When Pd6ZnAs in P4/mmm is calculated with DFT (r2SCAN), the Bader volume averaged over Pd sites is 15.3 Å³, the Bader volume averaged over Zn sites is 11.3 Å³ and the Bader volume averaged over As sites is 15.0 Å³.
When Sr2MgPt4Sn3 in P-4m2 is calculated with DFT (r2SCAN), the Bader volume averaged over Sr sites is 19.2 Å³, the Bader volume averaged over Mg sites is 6.8 Å³, the Bader volume averaged over Pt sites is 29.6 Å³ and the Bader volume averaged over Sn sites is 21.6 Å³.